r²SCAN run on YRhB4 [Pbam] finished: electric field gradient (EFG) V_zz at yttrium nuclei = -1.18 ×10²¹ V/m², EFG asymmetry (Y) = 0.65, electric field gradient (EFG) V_zz at rhodium nuclei = 2.59 ×10²¹ V/m², EFG asymmetry (Rh) = 0.92
PET-MAD-S 1.6 (machine-learned potential) run on tetragonal HfSr2Se4 [I4/mmm, no. 139] finished: lowest optical phonon frequency at Γ (imaginary shown as negative) = -30.91 cm^-1
r2SCAN with HSE06 band edges run on SrZnF4 [I41/a], F vacancy (remark: further charges may be stable) finished: PL band width W(300 K) for hole capture by the -1 state = 0.89 eV
r²SCAN run on orthorhombic NpCm2N4 [Pbam, no. 55] finished: n(Np 6d) per atom summed over filled states = 1.8, occupied Np 6d band center relative to the valence band maximum = -3.59 eV, n(Np 5f) per atom summed over filled states = 3.7, occupied Np 5f band center relative to the valence band maximum = -1.66 eV, per-atom curium 6d orbital population (occupied states) = 1.5, center of gravity of occupied Cm 6d states relative to the valence band edge E_v = -3.06 eV
r²SCAN run on Sr(O1−xNx)2 (x = 0.25) [I4/mmm, no. 139], disordered solid solution finished: V/N = 14.8 Å³/atom
r2SCAN+rVV10 run on monoclinic Zr6Tl4CCl18 [C2/m, no. 12] finished: V/N = 25.8 Å³/atom
r²SCAN run on monoclinic Mg2P3Br [C2/c, no. 15] finished: formation energy = -0.76 eV per atom
HSEsol run on rhombohedral InK2CsCl6 [R3, no. 146] finished: theoretical largest energy gap near the Fermi level = 5.121 eV, theoretical HOMO-LUMO energy gap ΔE_HL = 5.121 eV
HSE run on rhombohedral Al4CdP4Te [R3m, no. 160], uniaxial [11-20] strain of +1% finished: theoretical bandgap energy = 0.83 eV
r2SCAN+rVV10 run on triclinic C15H10BrFO [P-1, no. 2] finished: effective mass of holes at 11° to the b-axis = 5.6 mₑ, valence-band hole effective mass at an angle of 11° to the reciprocal axis a* = 19 mₑ, effective mass of holes at 6° to the c-axis = 47 mₑ
r²SCAN run on Sc2Fe12P7 [Pm] finished: mean Bader charge on scandium atoms = 1.60 e, mean Bader charge on iron atoms = 0.37 e, mean Bader charge on phosphorus atoms = -1.09 e
r2SCAN+rVV10 with HSE06 band edges run on K4ZnAs2 [R-3m], interstitial Zn, in the growth that favours it most (remark: further charges may be stable) finished: formation energy with the Fermi level at midgap = 1.15 eV